First-principles data

When CdHgZn2TeSe3 in Cm is calculated with DFT (r2SCAN), the unit cell volume is 435.8 Å³ and the number of formula units Z is 2.
When CdBeGe$_2$P$_4$ in I$\bar{4}$ is calculated with PET-OMAD-S (machine-learned potential), the volume of the unit cell (16 atoms) is 313.4 Å³ and the volume per atom is 19.59 Å³.
When ScY$_4$ in I4/m is calculated with optPBE-vdW, the unit cell volume (10 atoms) is 305.5 Å³.
When CuLi$_2$N in P$\bar{3}$m1 is calculated with DFT (r2SCAN), the unit cell volume (4 atoms) is 42.64 Å³ and the volume per atom is 10.66 Å³.